{"compound": "KPdPS4", "space_group": "P4_2/mnm, no. 136", "system": "at 300 K", "method": "r²SCAN+rVV10", "frequency below which heat is carried (50%) [cm-1]": 78, "frequency below which heat is carried (90%) [cm-1]": 236}
{"compound": "PdNb2Te6 (palladium niobium telluride)", "system": "2D sheet", "method": "r²SCAN+SOC", "density of states within about 0.4 eV of the Fermi level [states/eV per atom]": 0.312}
{"compound": "type-IV clathrate silicon", "space_group": "P6/mmm, no. 191", "system": "at 600 K", "method": "DFT-r2SCAN", "frequency below which heat is carried (50%) [cm-1]": 68, "frequency below which heat is carried (90%) [cm-1]": 137}
{"compound": "C10H14", "space_group": "P2_1/c, no. 14", "method": "r²SCAN+rVV10 shifted to the HSE06 gap", "onset of direct absorption at 1 per μm [eV]": 4.89, "calculated onset above band gap [eV]": 0.01, "onset of direct absorption at 10 per μm [eV]": 5.41, "direct absorption at 589 nm [per μm]": 0.00, "efficiency of an ideal solar cell 0.5 μm thick by direct absorption [%]": 0.0}
{"compound": "In2Si1.5Ge0.5O7", "space_group": "C2/m, no. 12", "system": "disordered solid solution", "method": "DFT-r2SCAN", "volume [Å³ per atom]": 12}
{"compound": "intermetallic La3PdCu3", "space_group": "Imm2, no. 44", "method": "DFT-r2SCAN", "field gradient Vzz (Pd) [×10²¹ V/m²]": 9.45, "field gradient's asymmetry (Pd)": 0.30, "quadrupole coupling size (Pd) [MHz]": 151, "highest NQR line (Pd) [MHz]": 44.4}
{"compound": "ordered Y2Ga0.5Al0.5", "space_group": "C2/c, no. 15", "method": "DFT-r2SCAN", "volume [Å³ per atom]": 28}
{"compound": "MnTeS", "space_group": "P3m1, no. 156", "method": "r²SCAN+DMFT at 600 K with a fixed double counting, paramagnetic", "paramagnet's gap by DMFT [eV]": 0.0, "largest instantaneous local moment along one axis by DMFT [μB]": 3.25, "lasting local moment by DMFT [μB]": 2.97}
{"compound": "Li2YbGeOS3", "space_group": "Cm, no. 8", "method": "r²SCAN with spin–orbit coupling", "valence spin splitting [meV]": 14, "conduction spin splitting [meV]": 15, "conduction spin splitting coefficient α [eV Å]": 0.17}
{"compound": "La4SiAsS2", "space_group": "P2/m", "method": "r²SCAN+rVV10", "field gradient Vzz (Si) [×10²¹ V/m²]": 0.28, "field gradient's asymmetry (Si)": 0.52, "field gradient Vzz (As) [×10²¹ V/m²]": 1.70, "field gradient's asymmetry (As)": 0.41, "quadrupole coupling size (As) [MHz]": 12.8, "highest NQR line (As) [MHz]": 6.57}
{"compound": "Na(110) (Im-3m) on top of TiPtGe(110) (F-43m)", "method": "r²SCAN+rVV10", "shortest distance across [Å]": 2.94, "interface dipole [eV]": -1.51}
{"compound": "Sr5Al2Sb6 (strontium aluminum antimonide)", "space_group": "Pnma, no. 62", "system": "tin substituting for antimony, site 4c at 0.5 0.25 0.91", "method": "DFT-HSE06", "transition level above valence band (0/-1) [eV]": 0.28, "transition level below conduction band (0/-1) [eV]": 1.01}